Computed values

According to r²SCAN+rVV10, FeAuTe₄ (C2/m, #12) has a ρλ figure of merit along the worst transport axis of 31.4 ×10⁻¹⁶ Ω m² and a transport spin polarization P_t of 44 %.
According to r2SCAN, melt-quenched amorphous B₂₆Co₁₈Fe₄₅Nb₁₁ (remark: a learned potential made the glass; this method failed its lab check) has a phonon thermal conductivity at 300 K of 0.80 W/m-K.
At the r2SCAN level, ordered TiGe₁.₅Si₀.₅ (C222₁, #20) shows a PDOS(E_F) of titanium 3d orbitals per eV per atom of Ti of 0.74, a PDOS(E_F) of germanium 4s orbitals per eV per atom of Ge of 0.015, a PDOS(E_F) of germanium 4p orbitals per eV per atom of Ge of 0.13 and a PDOS(E_F) of silicon 3p orbitals per eV per atom of Si of 0.12.
According to r2SCAN, Sr₂MgPt₄Sn₃ (P4̄m2, #115) has an electronic density of states N(E_F) with SO coupling of 0.50 per eV per atom.
At the r²SCAN with HSE06 band edges level, Li on Ca's site in Ca4Al2Si2O11 (C2) (site 2a at 0 0 0, in the growth that favours it most) (remark: further charges may be stable) shows a formation energy with the Fermi level at midgap of -0.21 eV.
According to r2SCAN, Zr₃TaC₄ (R3̄m, #166) has a magnetic moment per atom of 0.00 μB/atom.
According to r²SCAN+U+rVV10 shifted to the HSE06 gap, KMnSn₂Cl₈ (P1̄, #2) has a calculated energy difference ΔE (absorption onset minus band gap) of 0.15 eV, an α_direct at λ = 589 nm of 8.0 per μm and a theoretical maximum power conversion efficiency of a 0.5 μm thick solar cell from direct absorption of 26.2 %.
According to r2SCAN, MnSc₂HfS₆ (R3, #146) (temperature: 300 K) has a phononic part of the thermal conductivity for heat flow along the crystallographic a axis of 2.4 W/m-K, a κ_lat (b axis) of 2.4 W/m-K and a c-axis lattice thermal conductivity of 2.9 W/m-K.
At the r2SCAN level, Fe2Al (I41/amd) shows a colour parameter L* of 79, a color coordinate a* of 3, a CIE b* of 5 and a C* of 5.
At the r2SCAN level, LiPdAlF₆ (P3̄1c, #163) shows an average on-site IFC (Li) of 64 N/m, an average on-site IFC (Pd) of 210 N/m, an average on-site IFC (Al) of 387 N/m and an average on-site IFC (F) of 144 N/m.
At the PBE level, rock salt EuSe shows a B_0 of 43 GPa. As measured, it has a bulk modulus of 52 GPa (298 K).
At the r²SCAN shifted to the HSE06 gap level, Bi6MgO8(SO4)2 (C2) shows a n (λ = 589 nm, E at 5° to a) of 2.03, a RI at 589 nm (along b) of 2.10 and a 589 nm index of refraction with vibration direction nearly normal to (001) of 2.15.